First-principles data

When β-SbO2 (C2/c, monoclinic) (without spin polarization) is calculated with r2SCAN+rVV10, the density is 6.72 g/cm³ and the cohesive energy is 4.40 eV/atom. Experiment gives SbO2 (phase not stated) a density of 6.47 g/cm³ (297 K) and a cohesive energy of 4.1853 eV per atom (0 K). We ran r2SCAN+rVV10 on In3SeS3 (R-3m, rhombohedral) and found that its net magnetic moment is 0.00 μB per atom.